DFT results

At the r²SCAN level, YPtZnGe₂ (I-4m2) shows a worst-axis ρ0λ of 25.1 ×10⁻¹⁶ Ω m².
According to r²SCAN, Au₃ZnAl (Cmcm) has a worst-axis ρ0λ of 11.1 ×10⁻¹⁶ Ω m².
According to r2SCAN with HSE06 band edges, Mg on Ho's site in CsK2Ho(PO4)2 (P-3m1) (remark: further charges may be stable) has a ZPL (e⁻ capture at q = 0) of 5.00 eV, an E_rel (e⁻ capture at q = 0) of 1.38 eV, an average vibrational quantum for electron capture by a centre of charge 0 of 72 meV, a Huang–Rhys factor S (lower bound, electron capture, q = 0) of 19.3, a classical barrier for nonradiative electron capture in the 0 charge state of 2.36 eV and a vertical emission energy for radiative electron capture by the 0 state of 3.61 eV.
At the HSE06 level, BaAg₂SiS₂Te₂ (C2) (+2.4% biaxial strain in the (001) plane, other dimensions held) shows a mean nearest-neighbour distance of 2.511 angstrom, a shortest Si–X distance (X in the first shell) of 2.119 angstrom and a maximum distance from Si to its first-shell neighbors of 2.119 angstrom.
According to r2SCAN+rVV10, Tl₂MnNp₂Se₆ (C2/m) has an E_above_hull of 52 meV/atom, a cohesive energy Ec of 4.26 eV per atom, a D_calc of 7.16 g/cm^3 and an E_form (SOC) of -1.117 eV per atom.
According to AK13, Zr₂SnS₆ (P-3m1) (-3.6% biaxial strain in the (0001) plane) has an average electron effective mass of 0.68 m_e.
According to r2SCAN+U, Sr2Co2O5 (Pnma) has a largest altermagnetic splitting between spin-up and spin-down bands of 0.14 eV, a mean altermagnetic spin-splitting energy ⟨ΔE⟩ of 0.020 eV and an energy of the lowest non-altermagnetic order relative to the lowest altermagnetic order of 14.3 meV per magnetic atom.
At the r²SCAN level, K₃Ca₂TcO₆ (C2/m) shows a hole eff. mass (a direction) of 2.7 m_e and a hole eff. mass (b direction) of 31 m_e.
According to r2SCAN+U, LiV2O2(BO3) (P21/c) has a cell volume per atom of 9.3 Å³/atom.
At the r²SCAN level, HoRh₃As₂ (C2/m) shows a ΔHf of -0.94 eV per atom.
According to r²SCAN, BaSr₄O₅ (C2/m) has a ΔHf of -2.92 eV per atom.
According to r²SCAN, CaRh₆Sn₆ (Immm) has a calcium electric field gradient (Vzz) of -1.93 ×10²¹ V/m², a η of the EFG at Ca of 0.02, an absolute value of the nuclear quadrupole coupling constant of calcium of 1.91 MHz and a highest pure quadrupole resonance frequency of calcium of 0.409 MHz.
At the r²SCAN level, HfZr4Zn (P4/mmm) shows a G-modulus of 29.4 GPa, a Young's modulus of 79.9 GPa, a Poisson's ratio ν of 0.36, a D_calc of 7.79 g/cm^3, a bulk modulus of elasticity of 91.4 GPa and a universal anisotropy factor AU of 5.8.
According to r2SCAN+U, MgFeAlO₄ (Imma) has an avg. Bader charge (Mg) of 1.75 e, an avg. Bader charge (Fe) of 1.86 e, an avg. Bader charge (Al) of 2.58 e and an avg. Bader charge (O) of -1.55 e.
According to r²SCAN, LaPd2GeSi (I4mm) has a volume-specific absorption cross-section σ_abs/V of a small sphere in H₂O (400–700 nm) of 25 μm²/μm³ and a volume-specific absorption cross-section σ_abs/V of a small sphere in H₂O (700–1350 nm) of 7.2 μm²/μm³.
At the HSE06 level, CsRb₃Ag₂P₂ (Pm) shows a theoretical bandgap energy of 1.69 eV.
At the r²SCAN level, Cu₂Zn₃ (Imma) shows an orbital-resolved DOS at EF for Cu 3d (eV⁻¹ per Cu atom) of 0.062 and an orbital-resolved DOS at EF for Zn 3d (eV⁻¹ per Zn atom) of 0.005.
At the GGA-PBEsol level, Cu3Au-type Ni₃Mn shows a ΔHf of -0.09 eV per atom.
At the r²SCAN level, BiGa₃(BO₃)₄ (R32) shows a centre wavenumber of the strongest Raman band of 638 cm⁻¹, an area percentage of the strongest Raman peak of 21, an absolute Raman scattering efficiency of the strongest line of 16 ×10⁻⁹ per cm per sr, a Raman efficiency (total) of 74 ×10⁻⁹ per cm per sr and an orientationally averaged clamped-ion permittivity of 3.71.
At the AMSET (on r2SCAN's bands) level, Ba₂TeF₂ (P-3m1) (wavelength: 193, thickness: 2000, diameter: 80, bias: 5, gap: HSE06, bands: semilocal) shows an electron drift mobility in the photodiode of 8.1 cm² V⁻¹ s⁻¹ and a μh (photodiode) of 4.8 cm² V⁻¹ s⁻¹.
At the r2SCAN with spin–orbit coupling level, Ca₂AcBiO₆ (R3) shows a r2SCAN band gap with spin-orbit coupling of 2.26 eV.
According to r²SCAN, ZrAu₆Zn₅ (Cmmm) has an orbital-resolved DOS at EF for Zr 4d (eV⁻¹ per Zr atom) of 1.03, an orbital-resolved DOS at EF for Au 5d (eV⁻¹ per Au atom) of 0.067 and an orbital-resolved DOS at EF for Zn 3d (eV⁻¹ per Zn atom) of 0.005.
According to r2SCAN with spin–orbit coupling, CoPt₂Cu (R-3m) has a spin magnetization of 0.51 T.
According to r2SCAN+rVV10, C₂H₆O₆Zn (P2₁/c) has a G-modulus of 13.3 GPa, a Young's modulus of 34.9 GPa, a Poisson's ratio ν of 0.32, a D_calc of 2.32 g/cm^3, a bulk modulus of elasticity of 30.7 GPa and a universal anisotropy factor AU of 0.67.
At the r2SCAN+rVV10 level, RbAg₂VBr₈ (P-1) shows a minimum vanadium–bromine bond distance d_min of 2.40 angstrom, a minimum silver–bromine bond distance d_min of 2.66 angstrom and a minimum rubidium–bromine bond distance d_min of 3.38 angstrom.
According to GGA-PBEsol, the (101) surface of Nb5Ir4Pd (P4/mmm) (8.4 Å film) has an E_vac − EF of 4.24 eV.
According to r²SCAN, Sn-119 Moessbauer spectrometry of SrIn₂Sn (P2₁/m) has a chemical isomer shift of tin relative to SnO₂ or CaSnO₃ of 2.07 mm/s, a ΔEQ(Sn) of -0.29 mm/s, a tin electric field gradient (Vzz) of 3.34 ×10²¹ V/m² and a η of the EFG at Sn of 0.43.
At the HSE06+D3(BJ) level, GaAs₅ (Cc) (at 2 GPa) shows a theoretical bandgap energy of 0.00 eV.
According to r2SCAN+rVV10 with HSE06 band edges, a V_Bi center in Bi₆WO₁₂ (R-3) (in the growth that favours it most) has a formation energy (charge +2, Fermi level at VBM) of 2.37 eV and a formation energy (charge -3, Fermi level at VBM) of 6.41 eV.
According to r²SCAN, PbCdF₄ (P4/mmm) has an average electron effective mass of 0.50 m_e.
According to r²SCAN, a (10-10) slab of Ca₂PdAl₃ (P6₃/mmc) (top layer Ca₂Al, then 2 Al) has an E_surf of 0.92 J m-2.
According to DD-r2SCANH with spin-orbit coupling, pabstite (BaSnSi₃O₉) has an excess of the smallest direct bandgap over the fundamental bandgap at the DD-r2SCANH level of 0.23 eV.